Calculated properties

- Tb2FeC4 (Ibam): r2SCAN meta-GGA mean linear thermal expansion (100 K) 3.3 ppm/K, mean linear thermal expansion (200 K) 5.9 ppm/K, mean linear thermal expansion (300 K) 7.2 ppm/K, mean linear thermal expansion (400 K) 7.9 ppm/K, mean linear thermal expansion (500 K) 8.3 ppm/K, mean linear thermal expansion (700 K) 8.7 ppm/K
- Ba3Mg4Pd4 (Immm): r2SCAN meta-GGA electrons per atom (filled shells, Ba 5p) 6.0, band centre from the Fermi level (filled shells, Ba 5p) -13.76 eV, electrons per atom (filled shells, Pd 4d) 9.7, band centre from the Fermi level (filled shells, Pd 4d) -2.81 eV
- Y₃CuSi₂Al₃ (No. 189), on the lattice of Y3CuGa2Al3: MS0 calculated band gap 0.00 eV
- intermetallic BaPtZn (No. 194), neutral vacant Ba site, 24-atom cell: HSE06 hybrid DFT (remark: doubtful) density of states within about 0.4 eV of the Fermi level 0.256 states/eV per atom
- CdInAsS (R3m): r2SCAN+rVV10 bulk modulus 61 GPa
- InGa₄PAs₄ (No. 160), +0.75% biaxial strain in the (0001) plane: DFT (PBEsol) lowest optical phonon at the zone centre (negative if imaginary) 37.30 cm⁻¹
- tetragonal BaO₂ (No. 139), substitutional F on the O site: HSE06 hybrid DFT (remark: further charges may be stable) transition level above valence band (0/-1) 0.84 eV, transition level below conduction band (0/-1) 2.98 eV
- Si₂N₂O (No. 36), pair made of substitutional B on the Si site and an interstitial H atom: HSE06 hybrid DFT (remark: shallow levels aren't counted) highest stable charge 1 e
- titanium tantalum carbide (TiTa₂C₂) (No. 71): SCAN+rVV10 volume 12.6 Å³/atom
- cassiterite (SnO₂), oxygen–tin divacancy: HSE06 hybrid DFT (remark: v_O–v_Sn can rearrange into a lower defect; v_Sn can rearrange into a lower defect) binding energy (positive if they attract) (v_O(+2) + v_Sn(-3) → v_O–v_Sn(-1)) 4.27 eV, binding energy (positive if they attract) (v_O(+1) + v_Sn(-3) → v_O–v_Sn(-2)) 4.75 eV
- 1T-SnSe₂ (No. 164), Se interstitial: r2SCAN+rVV10 with HSE06 band edges transition level above valence band (+2/0) 0.64 eV, transition level below conduction band (+2/0) 0.66 eV
- chromium titanium telluride (CrTi₂Te₂) (No. 139): r2SCAN meta-GGA volume 22.4 Å³/atom
- manganese germanide (Mn₅Ge₂) (No. 72), at 300 K: r2SCAN meta-GGA cubic forces at classical thermal displacements percent of harmonic 18, four phonon percent of heat carrying phonons scattering 6, tunnelling percent of conductivity 11
- body-centered tetragonal Li₃BN₂: r2SCAN with spin–orbit coupling valence spin splitting 0.00 meV, valence spin splitting coefficient α 0.00 eV Å, conduction spin splitting 0.00 meV, conduction spin splitting coefficient α 0.00 eV Å
- LaNiRhB₂C (No. 119): r2SCAN meta-GGA elastic constant (C11) 278 GPa, elastic constant (C12) 152 GPa, elastic constant (C13) 133 GPa, elastic constant (C33) 305 GPa, elastic constant (C44) 59.3 GPa, elastic constant (C66) 139 GPa
- barium palladium gallium silicide (Ba₂Pd₆GaSi) (No. 12): r2SCAN meta-GGA formation energy -0.69 eV/atom
- intermetallic Fe₂CoNi₅ (No. 47), -2.4% uniaxial strain along [001]: DFT (PBEsol) volume 10.5 Å³/atom
- rubidium manganese selenide (Rb₃Mn₂Se₄) (No. 15): HSE06 hybrid DFT calculated band gap 0.00 eV
- intermetallic Ta₂NbIn (No. 123), on the lattice of Zr2NbIn: r2SCAN meta-GGA density of states within about 0.2 eV of the Fermi level 0.552 states/eV per atom, Drude plasma energy (mean over directions) 3.564 eV, Drude plasma energy (in the basal plane) 4.014 eV, resistivity times mean free path, ρλ (mean over directions) 17.19 10⁻¹⁶ Ω m², resistivity times mean free path, ρλ (in the basal plane) 13.73 10⁻¹⁶ Ω m²
- intermetallic CrFe₂Zn (No. 65): r2SCAN meta-GGA unscreened plasma energy of free electrons 4.85 eV, least unscreened plasma energy over polarisations 4.02 eV, lowest plasmon 14.84 eV, sunlight absorbed by an opaque piece 38 %, daylight through a 10 nm film 18 %, width of hyperbolic range 0.00 eV
- MgPdF₆(01-12) [R-3]/SnO₂(100) [P4₂/mnm]: r2SCAN+rVV10 with HSE06 band edges valence offset (film less substrate) -1.57 eV, conduction offset (film less substrate) -0.187 eV
- intermetallic Ti₂W (0 1 0) surface (No. 11), 4.5 Å film: N12 density of states within about 0.2 eV of the Fermi level 1.621 states/eV per atom
- rubidium lithium copper arsenide (RbLiCuAs) (No. 11), +1% biaxial strain in the (001) plane: r2SCAN meta-GGA electron effective mass 0.34 m_e
- K₂SbF₅ (0 0 1) surface (No. 63), top layer 2 F, then K₂SbF, from the bulk band edges: r2SCAN meta-GGA surface ionization energy 6.77 eV
- lithium indium selenide (LiInSe₂) (No. 166): r2SCAN meta-GGA mean Bader charge (Li) 0.91 e, mean Bader charge (In) 1.28 e, mean Bader charge (Se) -1.09 e
- lithium phosphide (Li₃P₇) (No. 19), valence-band holes: r2SCAN with spin–orbit coupling highest power factor over relaxation time (300 K) 6.2 ×10¹⁰ W/(m K² s), highest power factor over relaxation time (600 K) 13 ×10¹⁰ W/(m K² s), highest power factor over relaxation time (900 K) 17 ×10¹⁰ W/(m K² s)
- Y₄PS₃ (No. 221): r2SCAN meta-GGA electrons per atom (filled shells, Y 4d) 2.1, electrons per atom (filled shells, P 3p) 4.0, band centre from the Fermi level (filled shells, P 3p) -3.57 eV, electrons per atom (filled shells, S 3p) 4.7, band centre from the Fermi level (filled shells, S 3p) -5.49 eV
- LaCuOTe (P4/nmm), (102) surface, ending in CuO over Te: r2SCAN meta-GGA surface energy 0.49 J/m2
- erbium yttrium sulfide (ErY₃S₆) (No. 148): r2SCAN+rVV10 shifted to the HSE06 gap refractive index at 589 nm (across c) 2.45, refractive index at 589 nm (along c) 2.41
- Ta (0001) surface (No. 194), 5.0 Å film: r2SCAN+D3(BJ)+SOC work function 3.39 eV [experiment: Ta (phase not stated): work function = 4.25 eV (capacitor top electrode material)]
- LaRhZn2 (Cmcm): r2SCAN meta-GGA permittivity at 633 nm (ε1) 0.70, permittivity at 633 nm (ε2) 18
- C₅H₆AgN₃O₃ (No. 1): r2SCAN+rVV10 calculated least direct gap 2.69 eV